We ran MACE-MPA-0 (machine-learned potential) on rock-salt PbTe and found that its unit-cell volume (8 atoms) is 283.0 Å³ and its volume per atom is 35.37 Å³.